Calculated properties

crystal; space group; functional; result
AgLaOS(102) (P4/nmm) on a CuGaTe2(110) (I-42d) substrate; -; r²SCAN+rVV10; "work of separation 0.653 J/m²; shortest distance across 1.88 Å; interface dipole -0.450 eV"
K2MgZrSe4; P2/m; r²SCAN+rVV10 shifted to the HSE06 gap; "computed onset above band gap 0.05 eV; onset of direct absorption at 10 per μm 2.78 eV; direct absorption at 589 nm 1.7 per μm; efficiency of an ideal solar cell 0.5 μm thick by direct absorption 26.1 %"